Formula  Symmetry  System  Functional  Remark  Result  experiment
Ag4CuNiSn2  Pm  -  DFT-PBEsol  -  electronic DOS in a window of about ±0.2 eV centered on the Fermi energy 0.365 states/eV per atom  -
NbMo<sub>3</sub>  Cmcm, No. 63  -  DFT-PBEsol  doubtful  electronic DOS in a window of about ±0.2 eV centered on the Fermi energy 0.469 states/eV per atom  -
Zr<sub>3</sub>S<sub>3</sub>Se<sub>2</sub>Te  P3m1, No. 156  -  BEEF-vdW  -  electronic DOS in a window of about ±0.2 eV centered on the Fermi energy 0.220 states/eV per atom  -
6R-TaSe2  R3m  -0.5% uniaxial strain along [11-20]  HSE06+D3(BJ)  -  electronic DOS in a window of about ±0.2 eV centered on the Fermi energy 0.437 states/eV per atom; strain energy E<sub>s</sub> 0.303 meV atom⁻¹; uniaxial stress (+ tensile, − compressive) -0.856 GPa  -
Ge<sub>7</sub>Si<sub>2</sub>C  R3m, No. 160  -  DFT-r2SCAN  -  electronic DOS in a window of about ±0.2 eV centered on the Fermi energy 0.061 states/eV per atom  -
Al<sub>6</sub>AgCoRu<sub>2</sub>  Amm2, No. 38  -  MS1  -  electronic DOS in a window of about ±0.2 eV centered on the Fermi energy 0.347 states/eV per atom  -
Mn<sub>5</sub>VTa<sub>4</sub>  P4/mmm, No. 123  (001) biaxial strain, ε = +1%  DFT-PBEsol  -  electronic DOS in a window of about ±0.2 eV centered on the Fermi energy 0.322 states/eV per atom; strain energy E<sub>s</sub> 4.620 meV atom⁻¹; ⟨σ<sub>∥</sub>⟩ (tension positive) 5.410 GPa  -
PtAu2  P-3m1  (11-20) surface, 4.3 Å film  DFT-PBEsol  -  electronic DOS in a window of about ±0.2 eV centered on the Fermi energy 0.873 states/eV per atom  -
CuRhMg<sub>4</sub>  I422, No. 97  -  WC  -  electronic DOS in a window of about ±0.2 eV centered on the Fermi energy 0.236 states/eV per atom  -
InBSb<sub>2</sub>  R3m, No. 160  -  DFT-r2SCAN  -  electronic DOS in a window of about ±0.2 eV centered on the Fermi energy 0.289 states/eV per atom  -
Pt<sub>3</sub>V  P6<sub>3</sub>/mmc, No. 194  -  r2SCAN+SOC  -  electronic DOS in a window of about ±0.2 eV centered on the Fermi energy 0.897 states/eV per atom; max. atomic spin moment m<sub>s</sub> 1.159 μB; largest orbital moment magnitude on any atom 0.051 μB; ΔE relative to Pm-3m 24.31 meV atom⁻¹  Pt3V (phase not stated): ordered moment = 1 μB (for V, 1.7 K, atomically ordered)
ZnRu<sub>4</sub>V<sub>3</sub>  R-3m, No. 166  (11-20) face, 4.2 Å thin film  DFT-HSE06  -  electronic DOS in a window of about ±0.2 eV centered on the Fermi energy 0.634 states/eV per atom  -